Simulation summary

FeMn2Se4 in C2/m / r²SCAN / mean atoms-in-molecules (AIM) basin volume for Mn 11.3 Å3 / mean atoms-in-molecules (AIM) basin volume for Fe 11.1 Å3 / mean atoms-in-molecules (AIM) basin volume for Se 26.4 Å3
CuNb2Te4 in P3m1 / r²SCAN+rVV10 / mean atoms-in-molecules (AIM) basin volume for Cu 15.5 Å3 / mean atoms-in-molecules (AIM) basin volume for Nb 16.3 Å3 / mean atoms-in-molecules (AIM) basin volume for Te 31.6 Å3
YCN2F in Cmcm / r²SCAN / mean atoms-in-molecules (AIM) basin volume for Y 12.5 Å3 / mean atoms-in-molecules (AIM) basin volume for C 5.2 Å3 / mean atoms-in-molecules (AIM) basin volume for N 14.3 Å3 / mean atoms-in-molecules (AIM) basin volume for F 12.5 Å3
C8H5N5 in P-1 / r²SCAN+rVV10 / mean atoms-in-molecules (AIM) basin volume for C 8.8 Å3 / mean atoms-in-molecules (AIM) basin volume for H 5.5 Å3 / mean atoms-in-molecules (AIM) basin volume for N 19.0 Å3
Ca2PtAu in Amm2 / r²SCAN / mean atoms-in-molecules (AIM) basin volume for Ca 14.1 Å3 / mean atoms-in-molecules (AIM) basin volume for Pt 34.4 Å3 / mean atoms-in-molecules (AIM) basin volume for Au 33.0 Å3
PbFrCl3 in P4/mbm / r²SCAN+rVV10 / mean atoms-in-molecules (AIM) basin volume for Fr 45.7 Å3 / mean atoms-in-molecules (AIM) basin volume for Pb 23.2 Å3 / mean atoms-in-molecules (AIM) basin volume for Cl 35.6 Å3
HgAg2IBr3 in Cm / r²SCAN+rVV10 / mean atoms-in-molecules (AIM) basin volume for Ag 20.0 Å3 / mean atoms-in-molecules (AIM) basin volume for Hg 22.9 Å3 / mean atoms-in-molecules (AIM) basin volume for I 38.8 Å3 / mean atoms-in-molecules (AIM) basin volume for Br 31.8 Å3
Bi3Pd8Te in Cm / r²SCAN / mean atoms-in-molecules (AIM) basin volume for Pd 18.8 Å3 / mean atoms-in-molecules (AIM) basin volume for Bi 23.0 Å3 / mean atoms-in-molecules (AIM) basin volume for Te 22.6 Å3
NaGe6As6 in C2/m / r²SCAN / mean atoms-in-molecules (AIM) basin volume for Na 10.8 Å3 / mean atoms-in-molecules (AIM) basin volume for Ge 20.0 Å3 / mean atoms-in-molecules (AIM) basin volume for As 30.5 Å3
GaNi4Mn3 in I4/mmm / r²SCAN / mean atoms-in-molecules (AIM) basin volume for Mn 10.9 Å3 / mean atoms-in-molecules (AIM) basin volume for Ni 13.1 Å3 / mean atoms-in-molecules (AIM) basin volume for Ga 12.5 Å3
Ga2Pt4Sr in P4_2/mnm / r²SCAN / mean atoms-in-molecules (AIM) basin volume for Sr 17.0 Å3 / mean atoms-in-molecules (AIM) basin volume for Pt 20.4 Å3 / mean atoms-in-molecules (AIM) basin volume for Ga 12.7 Å3
In2Au2Ni3 in R-3m / r²SCAN / mean atoms-in-molecules (AIM) basin volume for Ni 12.4 Å3 / mean atoms-in-molecules (AIM) basin volume for Au 20.4 Å3 / mean atoms-in-molecules (AIM) basin volume for In 16.0 Å3
NbCu3O4 in I-42m / r²SCAN / mean atoms-in-molecules (AIM) basin volume for Cu 12.5 Å3 / mean atoms-in-molecules (AIM) basin volume for Nb 11.5 Å3 / mean atoms-in-molecules (AIM) basin volume for O 12.5 Å3
Zr3La4O12 in P-1 / r²SCAN / mean atoms-in-molecules (AIM) basin volume for La 18.4 Å3 / mean atoms-in-molecules (AIM) basin volume for Zr 10.7 Å3 / mean atoms-in-molecules (AIM) basin volume for O 14.6 Å3
C44H24N4 in P-1 / r²SCAN+rVV10 / mean atoms-in-molecules (AIM) basin volume for C 10.4 Å3 / mean atoms-in-molecules (AIM) basin volume for H 6.7 Å3 / mean atoms-in-molecules (AIM) basin volume for N 22.4 Å3
MnPd6Pt in Fm-3m / r²SCAN / mean atoms-in-molecules (AIM) basin volume for Mn 10.8 Å3 / mean atoms-in-molecules (AIM) basin volume for Pd 15.3 Å3 / mean atoms-in-molecules (AIM) basin volume for Pt 16.9 Å3
YPr2K3S6 in C2/m / r²SCAN+rVV10 / mean atoms-in-molecules (AIM) basin volume for K 21.0 Å3 / mean atoms-in-molecules (AIM) basin volume for Pr 19.9 Å3 / mean atoms-in-molecules (AIM) basin volume for Y 14.8 Å3 / mean atoms-in-molecules (AIM) basin volume for S 34.7 Å3
Sc4Co3Ni in P4/mmm / r²SCAN / mean atoms-in-molecules (AIM) basin volume for Sc 10.8 Å3 / mean atoms-in-molecules (AIM) basin volume for Co 20.3 Å3 / mean atoms-in-molecules (AIM) basin volume for Ni 20.8 Å3
Tl2Cr3Te6 in C2/m / r²SCAN+rVV10 / mean atoms-in-molecules (AIM) basin volume for Tl 30.8 Å3 / mean atoms-in-molecules (AIM) basin volume for Cr 12.3 Å3 / mean atoms-in-molecules (AIM) basin volume for Te 36.8 Å3
C6H10Ag2I2N2S2 in P-1 / r²SCAN+rVV10 / mean atoms-in-molecules (AIM) basin volume for Ag 20.7 Å3 / mean atoms-in-molecules (AIM) basin volume for C 8.5 Å3 / mean atoms-in-molecules (AIM) basin volume for N 10.5 Å3 / mean atoms-in-molecules (AIM) basin volume for H 6.3 Å3 / mean atoms-in-molecules (AIM) basin volume for S 25.2 Å3 / mean atoms-in-molecules (AIM) basin volume for I 45.9 Å3
Sn8CaSr2 in C2/m / r²SCAN / mean atoms-in-molecules (AIM) basin volume for Sr 21.6 Å3 / mean atoms-in-molecules (AIM) basin volume for Ca 16.2 Å3 / mean atoms-in-molecules (AIM) basin volume for Sn 35.5 Å3
GaZn3AgS5 in P1 / r²SCAN / mean atoms-in-molecules (AIM) basin volume for Ag 21.5 Å3 / mean atoms-in-molecules (AIM) basin volume for Zn 13.2 Å3 / mean atoms-in-molecules (AIM) basin volume for Ga 12.4 Å3 / mean atoms-in-molecules (AIM) basin volume for S 26.0 Å3
Mn3Mo3B4 in Amm2 / r²SCAN / mean atoms-in-molecules (AIM) basin volume for Mo 12.6 Å3 / mean atoms-in-molecules (AIM) basin volume for Mn 9.9 Å3 / mean atoms-in-molecules (AIM) basin volume for B 8.8 Å3
Co3CuS8 in R-3 / r²SCAN / mean atoms-in-molecules (AIM) basin volume for Cu 10.6 Å3 / mean atoms-in-molecules (AIM) basin volume for Co 9.8 Å3 / mean atoms-in-molecules (AIM) basin volume for S 16.7 Å3